DFT results

crystal	symmetry	functional	calculated direct band gap [eV]
Cl₂FGd	C2/c	HSE06	6.28
ClCoHO	P6₃mc	r2SCAN+U+rVV10	3.45